Simulation summary

anti-Ruddlesden–Popper Ba4As2O [No. 139], positive charge carriers (holes) by HSE06+SOC => max. power factor/τ (T = 300 K) 6.1 ×10¹⁰ W/(m K² s), max. power factor/τ (T = 600 K) 19 ×10¹⁰ W/(m K² s), max. power factor/τ (T = 900 K) 34 ×10¹⁰ W/(m K² s)
PbTe2 [No. 205], positive charge carriers (holes) by HSE06+SOC => max. power factor/τ (T = 300 K) 2.1 ×10¹⁰ W/(m K² s), max. power factor/τ (T = 600 K) 6.8 ×10¹⁰ W/(m K² s), max. power factor/τ (T = 900 K) 13 ×10¹⁰ W/(m K² s)
Y3Rh9Sn3Si2 [No. 189], positive charge carriers (holes) by r²SCAN+SOC (remark: The undoped crystal's own electrons and holes change the coefficient by 10 μV/K or more up to 10²¹ per cm³ at 300 K, up to 10²¹ at 600 K and up to 10²¹ at 900 K, and the second set's often at heavier doping and lower temperature too. Those values, of which some even have their sign reversed, hang on the overlap, and on giving electrons and holes the same relaxation time. HSE06 gives these bands no gap) => max. power factor/τ (T = 300 K) 0.62 ×10¹⁰ W/(m K² s), max. power factor/τ (T = 600 K) 1.2 ×10¹⁰ W/(m K² s), max. power factor/τ (T = 900 K) 0.75 ×10¹⁰ W/(m K² s)
witherite (BaCO3) [No. 62], n-type conduction by HSE06+SOC => max. power factor/τ (T = 600 K) 11 ×10¹⁰ W/(m K² s), max. power factor/τ (T = 900 K) 19 ×10¹⁰ W/(m K² s)
BiGaTeO6 [No. 149], positive charge carriers (holes) by r²SCAN+SOC => peak τ-scaled power factor σS²/τ at 600 K under the constraint abs(S) ≥ 100 μV K⁻¹ 24 ×10¹⁰ W/(m K² s)
Ba2Bi2O5 [No. 123], positive charge carriers (holes) by r²SCAN+SOC (remark: The undoped crystal's own electrons and holes change the coefficient by 10 μV/K or more up to 10²⁰ per cm³ at 300 K, up to 10²⁰ at 600 K and up to 10²⁰ at 900 K, and the second set's often at heavier doping and lower temperature too. Those values, of which some even have their sign reversed, hang on the overlap, and on giving electrons and holes the same relaxation time. r2SCAN can close a real gap. HSE06 gives these bands no gap) => max. power factor/τ (T = 300 K) 0.68 ×10¹⁰ W/(m K² s), max. power factor/τ (T = 600 K) 2.4 ×10¹⁰ W/(m K² s), max. power factor/τ (T = 900 K) 5.0 ×10¹⁰ W/(m K² s)
BaLaMgTaO6 [No. 216], n-type conduction by r²SCAN+SOC (remark: The electrons are so heavy that they may hop rather than move in bands, which the calculation assumes) => max. power factor/τ (T = 300 K) 3.9 ×10¹⁰ W/(m K² s), max. power factor/τ (T = 600 K) 2.9 ×10¹⁰ W/(m K² s), max. power factor/τ (T = 900 K) 2.4 ×10¹⁰ W/(m K² s)
kieserite-type MgSeO4·H2O [No. 15], n-type conduction by r²SCAN+SOC => max. power factor/τ (T = 300 K) 3.0 ×10¹⁰ W/(m K² s), max. power factor/τ (T = 600 K) 8.3 ×10¹⁰ W/(m K² s), max. power factor/τ (T = 900 K) 15 ×10¹⁰ W/(m K² s)
majindeite (Mg2Mo3O8), n-type conduction by HSE06+SOC => max. power factor/τ (T = 300 K) 15 ×10¹⁰ W/(m K² s), max. power factor/τ (T = 600 K) 24 ×10¹⁰ W/(m K² s), max. power factor/τ (T = 900 K) 25 ×10¹⁰ W/(m K² s)
CaC4O4 [I41/amd], electrons by r²SCAN+SOC => max. power factor/τ (T = 300 K) 13 ×10¹⁰ W/(m K² s), max. power factor/τ (T = 600 K) 24 ×10¹⁰ W/(m K² s), max. power factor/τ (T = 900 K) 26 ×10¹⁰ W/(m K² s)
ScInO3 [Pnma], holes by HSE06+SOC => max. power factor/τ (T = 300 K) 7.2 ×10¹⁰ W/(m K² s), max. power factor/τ (T = 600 K) 19 ×10¹⁰ W/(m K² s), max. power factor/τ (T = 900 K) 31 ×10¹⁰ W/(m K² s)
SmCuSn [No. 186], positive charge carriers (holes) by HSE06 => max. power factor/τ (T = 300 K) 0.23 ×10¹⁰ W/(m K² s), max. power factor/τ (T = 600 K) 0.49 ×10¹⁰ W/(m K² s), max. power factor/τ (T = 900 K) 1.7 ×10¹⁰ W/(m K² s)
aluminate sodalite Cd4Al6O12Te, positive charge carriers (holes) by r²SCAN+SOC (remark: The holes are so heavy that they may hop rather than move in bands, which the calculation assumes) => max. power factor/τ (T = 300 K) 5.3 ×10¹⁰ W/(m K² s), max. power factor/τ (T = 600 K) 3.7 ×10¹⁰ W/(m K² s), max. power factor/τ (T = 900 K) 2.8 ×10¹⁰ W/(m K² s)
La4TiO4Se4 [C2/m], holes by r²SCAN+SOC (remark: The undoped crystal's own electrons and holes change the coefficient by 10 μV/K or more up to 10¹⁸ per cm³ at 600 K and up to 10¹⁹ at 900 K, and the second set's often at heavier doping and lower temperature too. Those values, of which some even have their sign reversed, hang on the gap, and on giving electrons and holes the same relaxation time. r2SCAN usually makes a gap too narrow. HSE06 gives these bands a gap of 1.42 eV) => max. power factor/τ (T = 300 K) 14 ×10¹⁰ W/(m K² s), max. power factor/τ (T = 600 K) 19 ×10¹⁰ W/(m K² s), max. power factor/τ (T = 900 K) 20 ×10¹⁰ W/(m K² s)
La2Mo2O9 [No. 1], positive charge carriers (holes) by r²SCAN+SOC => max. power factor/τ (T = 300 K) 9.1 ×10¹⁰ W/(m K² s), max. power factor/τ (T = 600 K) 10 ×10¹⁰ W/(m K² s), max. power factor/τ (T = 900 K) 9.5 ×10¹⁰ W/(m K² s)
Sr2Ti6O11N2 [No. 8], positive charge carriers (holes) by HSE06+SOC (remark: The holes are so heavy that they may hop rather than move in bands, which the calculation assumes) => max. power factor/τ (T = 300 K) 5.4 ×10¹⁰ W/(m K² s), max. power factor/τ (T = 600 K) 6.2 ×10¹⁰ W/(m K² s), max. power factor/τ (T = 900 K) 7.5 ×10¹⁰ W/(m K² s)
CaSiTeO6 [No. 149], positive charge carriers (holes) by r²SCAN+SOC (remark: The holes are so heavy that they may hop rather than move in bands, which the calculation assumes) => max. power factor/τ (T = 300 K) 20 ×10¹⁰ W/(m K² s), max. power factor/τ (T = 600 K) 23 ×10¹⁰ W/(m K² s), max. power factor/τ (T = 900 K) 23 ×10¹⁰ W/(m K² s)
beta-PbO2, n-type conduction by r²SCAN+SOC (remark: The undoped crystal's own electrons and holes change the coefficient by 10 μV/K or more up to 10²⁰ per cm³ at 300 K, up to 10²⁰ at 600 K and up to 10²⁰ at 900 K, and the second set's often at heavier doping and lower temperature too. Those values hang on the overlap, and on giving electrons and holes the same relaxation time. r2SCAN can close a real gap) => max. power factor/τ (T = 300 K) 3.1 ×10¹⁰ W/(m K² s), max. power factor/τ (T = 600 K) 2.9 ×10¹⁰ W/(m K² s), max. power factor/τ (T = 900 K) 5.5 ×10¹⁰ W/(m K² s)
Na3SbS4 [I-43m], electrons by HSE06+SOC => max. power factor/τ (T = 300 K) 7.5 ×10¹⁰ W/(m K² s), max. power factor/τ (T = 600 K) 16 ×10¹⁰ W/(m K² s), max. power factor/τ (T = 900 K) 21 ×10¹⁰ W/(m K² s)
La3RhO6 [No. 148], positive charge carriers (holes) by r²SCAN+SOC (remark: The undoped crystal's own electrons and holes change the coefficient by 10 μV/K or more up to 10¹⁸ per cm³ at 900 K, and the second set's often at heavier doping and lower temperature too. Those values hang on the gap, and on giving electrons and holes the same relaxation time. r2SCAN usually makes a gap too narrow. HSE06 gives these bands a gap of 3.23 eV; The holes are so heavy that they may hop rather than move in bands, which the calculation assumes) => max. power factor/τ (T = 300 K) 1.4 ×10¹⁰ W/(m K² s), max. power factor/τ (T = 600 K) 1.1 ×10¹⁰ W/(m K² s), max. power factor/τ (T = 900 K) 1.3 ×10¹⁰ W/(m K² s)
Mg3PN [No. 127], n-type conduction by r²SCAN+SOC => peak τ-scaled power factor σS²/τ at room temperature under the constraint abs(S) ≥ 100 μV K⁻¹ 6.1 ×10¹⁰ W/(m K² s), peak τ-scaled power factor σS²/τ at 600 K under the constraint abs(S) ≥ 100 μV K⁻¹ 23 ×10¹⁰ W/(m K² s), peak τ-scaled power factor σS²/τ at 900 K under the constraint abs(S) ≥ 100 μV K⁻¹ 53 ×10¹⁰ W/(m K² s)
Al2S3 [I41/amd], electrons by HSE06+SOC => peak τ-scaled power factor σS²/τ at room temperature under the constraint abs(S) ≥ 100 μV K⁻¹ 6.1 ×10¹⁰ W/(m K² s)
CaMg2ZnF8 [No. 65], n-type conduction by HSE06+SOC => max. power factor/τ (T = 300 K) 3.1 ×10¹⁰ W/(m K² s), max. power factor/τ (T = 600 K) 8.6 ×10¹⁰ W/(m K² s), max. power factor/τ (T = 900 K) 16 ×10¹⁰ W/(m K² s)
arsenopyrite-type CoSb2, n-type conduction by r²SCAN+SOC (remark: The undoped crystal's own electrons and holes change the coefficient by 10 μV/K or more up to 10²¹ per cm³ at 300 K, up to 10²¹ at 600 K and up to 10²¹ at 900 K, and the second set's often at heavier doping and lower temperature too. Those values, of which some even have their sign reversed, hang on the overlap, and on giving electrons and holes the same relaxation time. HSE06 gives these bands no gap) => max. power factor/τ (T = 300 K) 21 ×10¹⁰ W/(m K² s), max. power factor/τ (T = 600 K) 41 ×10¹⁰ W/(m K² s), max. power factor/τ (T = 900 K) 45 ×10¹⁰ W/(m K² s)